Simulation summary

crystal, space group, system, method, "ordering energy from a machine-learning potential, with cells relaxed by the potential rather than by DFT [meV per atom]"
Sc2ZrN3, #71, pair: Sc Zr, "a learned potential, in random cells that it relaxed and DFT didn't", 2